crystal & space group & theory & Debye mean of the sound speeds [km/s] & highest sound speed in any direction [km/s] & lowest sound speed in any direction [km/s] & acoustic impedance of a polycrystal [MRayl] & least lattice thermal conductivity at 300 K by Cahill's model [W/(m K)] \\
\hline
hexagonal CrBe₂ & P6₃/mmc, No. 194 & DFT-PBE & 6.79 & 9.18 & 6.03 & 39.0 & 1.76 \\